IrTi<sub>6</sub>Si (space group Pm-3) | r2SCAN meta-GGA | cell volume 125.0 Å³ | number of formula units Z 1
Ti<sub>3</sub>N (space group R-3c) | GFN1-xTB (tight binding) | cell volume (hexagonal axes, 24 atoms) 328.6 Å³
Sn<sub>2</sub>ZnLu (space group P4/nmm) | DFT (PBEsol) | cell volume (8 atoms) 172.7 Å³
Zr<sub>2</sub>HfSr<sub>3</sub>O<sub>9</sub> (space group P4/mmm) | SevenNet-0 (machine-learned potential) | cell volume 219.0 Å³ | number of formula units Z 1
AlInS<sub>2</sub> (space group I2<sub>1</sub>2<sub>1</sub>2<sub>1</sub>) | DFT (PBEsol) | cell volume (16 atoms) 405.0 Å³
VCu<sub>2</sub>LiS<sub>3</sub>Se (space group Cm) | HSEsol | cell volume 347.1 Å³ | number of atoms in the cell 16 | volume per atom 21.70 Å³
GeSi3O8 (space group Immm) | DFT (PBE) | cell volume 204.9 Å³ | number of atoms in the cell 24
hcp cadmium | optPBE-vdW | cell volume (2 atoms) 46.67 Å³ | volume per atom 23.33 Å³
LuS2 (space group C2/m) | MACE-MPA-0+D3(BJ) (machine-learned potential) | cell volume 253.6 Å³ | number of formula units Z 4
TaSi<sub>3</sub>C<sub>4</sub> (space group P3m1) | DFT (PBEsol) | cell volume (Z = 1) 90.78 Å³
HgN<sub>2</sub> (space group C2/m) | r2SCAN meta-GGA | cell volume 150.0 Å³ | number of formula units Z 2 | volume per atom 25.00 Å³
MnP-type chromium phosphide | DFT (PBEsol) | cell volume 93.80 Å³ | number of atoms in the cell 8